Compound & Symmetry & Functional & Remark & Result \\
\hline
KTl$_{2}$BSe$_{3}$ & #11 & r²SCAN + SOC & - & valence-band spin splitting 0.00 meV; spin-splitting coefficient α$_{VB}$ 0.00 eV Å; conduction-band spin splitting 0.00 meV; coefficient α of the linear-in-k spin splitting in the conduction band 0.00 eV Å \\
SrPdSnGe2 & I4mm & r²SCAN & - & density of states at the Fermi energy including spin-orbit interaction 0.34 per eV per atom \\
Mg$_{2}$HfPd$_{3}$ & #65 & r²SCAN & - & EFG V$_{zz}$ (Mg) 0.37 ×10²¹ V/m²; Mg-site field-gradient asymmetry parameter 0.71; modulus of the magnesium nuclear quadrupole coupling e²Qq/h 1.79 MHz; position of the highest-frequency peak in the magnesium NQR spectrum 0.498 MHz; EFG V$_{zz}$ (Hf) -5.47 ×10²¹ V/m²; Hf-site field-gradient asymmetry parameter 0.23 \\
Ca$_{5}$Ag$_{2}$Au & #140 & r²SCAN & - & number of interstitial electrons per formula unit 0.13 \\
SnO & #31 & r²SCAN and r²SCAN+rVV10 & - & largest linear electro-optic coefficient 2.53 pm/V; largest product of the cubed refractive index and the Pockels coefficient 36.0 pm/V; maximum n³r/ε with ε along the applied field 3.36 pm/V \\
PtAu$_{2}$Ga$_{6}$ & #71 & r²SCAN & - & real part ε$_{1}$ of the complex permittivity for 633 nm light -11; absorptive part ε$_{2}$ of the complex permittivity for 633 nm light 12 \\
HfSi$_{2}$O$_{6}$ & #15 & r²SCAN shifted to the HSE06 gap & - & absorption threshold for vertical transitions at α = 1 μm⁻¹ 7.53 eV; computed excess of the optical onset over the energy gap 0.09 eV; absorption threshold for vertical transitions at α = 10 μm⁻¹ 7.59 eV; 589 nm absorption coefficient due to k-conserving transitions 0.00 per μm; ideal solar conversion efficiency of a 0.5 micron thick PV cell without phonon-assisted absorption 0.0 % \\
SrCaTi$_{2}$N$_{4}$ & #99 & GGA-PBEsol & doubtful & average high-frequency dielectric constant 10.53; orientationally averaged refractive index in the long-wavelength limit 3.246 \\
Sr2Au4Sn3Sb & P-4m2 & r²SCAN & - & unscreened Drude ħω_p 4.41 eV; minimum unscreened plasma energy over polarizations 3.31 eV; energy of the lowest plasmon mode 11.65 eV; plasmonic quality factor −ε$_{1}$/ε$_{2}$ at 633 nm 0.36; percentage of solar radiation absorbed by an opaque slab 38 %; T$_{vis}$ of a 10 nm film 35 % \\
Ta$_{4}$Nb$_{4}$W & #139 & r²SCAN & - & spectral width of the indefinite-permittivity range 0.00 eV; mean imaginary dielectric constant ε₂ due to interband transitions at wavelengths of 800 to 2500 nm 31 \\
SrIrGa & P4/nmm & r²SCAN & - & average Sr Bader charge 1.31 e; average Ir Bader charge -1.09 e; average Ga Bader charge -0.22 e \\
Ba$_{2}$BiAs$_{2}$ & #71 & r²SCAN+rVV10 & - & reflectance at 450 nm 42 %; reflectance at 550 nm 43 %; reflectance at 633 nm 47 %; reflectance at 650 nm 47 % \\